Calculated properties

compound & space group & method & result \\
\hline
La2Tl & I4/mmm & DFT (PBE) & volume of the conventional unit cell (Z = 2) 190.5 Å³; volume per atom 31.75 Å³ \\
anatase-type tin(IV) oxide & #141 & PET-OMAD-S+D3(BJ) (machine-learned potential) & unit-cell volume (Z = 4) 162.5 Å³; volume per atom 13.55 Å³ \\
MgTaPt6 & Cmmm & DFT (LDA) & unit cell volume (Z = 2) 241.0 Å³ \\
N2 O1 Zr2 & #139 & PET-MAD-S 1.6 (machine-learned potential) & volume of the conventional unit cell 177.9 Å³; number of formula units Z 2; volume per atom 17.79 Å³ \\
N1 Na1 Sn1 & #186 & DFT (PBE) & cell volume V 108.1 Å³; number of atoms in the cell 6 \\
As4 In6 P1 Sb1 & #8 & GFN1-xTB (tight binding) & unit-cell volume (Z = 2) 688.8 Å³ \\
Hf2 N6 Ta1 Zr3 & #156 & DFT (r2SCAN) & unit cell volume 139.3 Å³; number of formula units Z 1 \\
Hf1 N4 Sc5 & #12 & MACE-MPA-0 (machine-learned potential) & unit cell volume (Z = 2) 281.4 Å³ \\
As4 Ca1 Mg5 & #164 & DFT (PBEsol) & volume of the conventional unit cell 219.8 Å³; number of formula units Z 1 \\
β-tridymite silicon(IV) oxide & #194 & DFT (PBE) & unit cell volume (12 atoms) 211.1 Å³ \\
Hf1 O8 Ta2 Ti1 & #139 & MACE-MPA-0 (machine-learned potential) & cell volume V (24 atoms) 249.2 Å³ \\
zirconium(IV) telluride (ZrTe2) & #164 & PBE+D3(BJ) & conventional cell volume (Z = 1) 85.08 Å³; volume per atom 28.36 Å³ \\
Ca3 Hf2 S7 & #139 & PET-OMat-S (machine-learned potential) & volume of the unit cell 580.4 Å³; number of formula units Z 2; volume per atom 24.18 Å³ \\
Fe4 P12 Pr1 & #204 & DFT (PBE) & conventional cell volume 478.7 Å³; number of atoms in the cell 34 \\
tetragonal silver indium disulfide & - & vdW-DF3-opt2 & unit cell volume (Z = 4) 392.0 Å³ \\
zabuyelite (dilithium carbonate) & - & DFT (PBEsol) & volume of the conventional unit cell 233.0 Å³; number of formula units Z 4 \\
YRh3Al2 & P6/mmm & optB88-vdW & unit cell volume 102.5 Å³; number of formula units Z 1 \\
Hg4 S1 Se1 Te3 Zn1 & #8 & MACE-MPA-0 (machine-learned potential) & unit-cell volume 638.3 Å³; number of formula units Z 2; volume per atom 31.92 Å³ \\
Lu14 O47 Si14 & #1 & DFT (r2SCAN) & cell volume V 963.8 Å³; number of atoms in the cell 75 \\
Sc2MgZnAl2O8 & Imm2 & DFT (PBEsol) & unit cell volume 300.8 Å³; number of atoms in the cell 28 \\
ordered InP0.75As0.25 & #8 & SevenNet-0 (machine-learned potential) & volume of the conventional unit cell (16 atoms) 432.4 Å³ \\
CdHgS2 & F-43m & MACE-MPA-0+D3(BJ) (machine-learned potential) & unit cell volume (64 atoms) 1646 Å³; volume per atom 25.72 Å³ \\
Br1 I1 O8 Rb2 & #119 & hybrid DFT (HSE06) & cell volume 479.6 Å³; number of formula units Z 2; volume per atom 19.98 Å³ \\
GeSO & Cm & rVV10 & unit cell volume (24 atoms) 386.6 Å³; volume per atom 16.11 Å³ \\